{"compound": "ThTeF2", "space_group": "Pmmn", "method": "SCAN+rVV10", "median energy of optical excitations [eV]": 4.955}
{"compound": "Ti2WAl2", "space_group": "C2/m", "system": "+2.4% biaxial strain in the (001) plane, other dimensions held", "method": "rSCAN", "DOS within ~0.2 eV of EF [states/eV per atom]": 0.714}
{"compound": "IrGa₂BiO₈", "space_group": "Cmmm", "method": "DFT-r2SCAN", "hole effective mass along [100] [mₑ]": 2.2, "hole effective mass along the b axis [mₑ]": 10}
{"compound": "AgBO2", "space_group": "Cc", "system": "Be on B's site, in equilibrium with the phases into which the crystal would decompose", "method": "r²SCAN with HSE06 band edges", "remark": "further charges may be stable", "defect formation energy at the valence band maximum (q = -1) [eV]": 1.43}
{"compound": "celestine (strontium sulfate)", "space_group": "Pnma", "system": "Cl-for-O substitution, 4c site (0.2, 0.25, 0.54), most favorable growth conditions for this defect", "method": "r²SCAN with HSE06 band edges", "defect formation energy at mid-gap [eV]": 2.34}
{"compound": "YAuSi", "space_group": "Cmc21", "method": "PET-OMAD-S (machine-learned potential)", "G_VRH [GPa]": 43.21, "Young's modulus (Voigt–Reuss–Hill average) [GPa]": 112.5, "VRH Poisson's ratio": 0.302, "polycrystalline longitudinal elastic wave velocity vl [km/s]": 4.197, "aggregate shear-wave velocity VS [km/s]": 2.235, "Debye characteristic temperature from elastic data [K]": 273.5}
{"compound": "calcium gallate (CaGa₂O₄)", "space_group": "Pna2₁", "system": "Mg-for-Ga substitution, 4a position with (x, y, z) = (0.15, 0.24, 0.35)", "method": "r²SCAN with HSE06 band edges", "ZPL position for electron capture by a center of charge 0 [eV]": 3.51, "Franck–Condon relaxation energy on electron trapping by the 0 charge state [eV]": 1.68, "⟨ħω⟩ (e⁻ capture, initial q = 0) [meV]": 48, "lower bound on the HR factor for electron capture at charge 0": 35.1, "classical CC-diagram barrier to nonradiative electron trapping by a defect of charge 0 [eV]": 0.50, "emission peak energy for radiative electron capture in charge state 0 [eV]": 1.83}
{"compound": "MgBr2", "space_group": "P-3m1", "system": "at 300 K", "method": "r²SCAN+rVV10", "median mean free path Λ of thermal energy carriers [nm]": 17, "median group velocity of heat-carrying phonons [km/s]": 2.1, "median phonon scattering time for heat-carrying modes [ps]": 8.2}
{"compound": "Pt₃Ni", "space_group": "P4/mmm", "method": "DFT-r2SCAN", "B0 [GPa]": 254}
{"compound": "FeB-type HfSi", "space_group": "Pnma", "system": "+2.25% shear strain between [010] and [100]", "method": "PET-MAD-S 1.6 (machine-learned potential)", "remark": "without LO-TO splitting", "top zone-centre optical mode [cm^-1]": 420}
{"compound": "SrCoAsO₅H", "space_group": "P2₁2₁2₁", "method": "r²SCAN+U", "DOS effective mass md* of the conduction band [mₑ]": 0.48, "effective density of states in the conduction band at room temperature [cm⁻³]": 8.3e+18, "E(next same-spin CB) − E(lowest CB) [eV]": 0.30, "hole effective mass mh* [mₑ]": 6.8, "hole density-of-states effective mass [mₑ]": 16, "NV (300 K) [cm⁻³]": 1.6e+21}
{"compound": "PbSnLa₄O₁₀", "space_group": "P2/m", "method": "DFT-PBEsol", "V/N [Å³ per atom]": 13.6}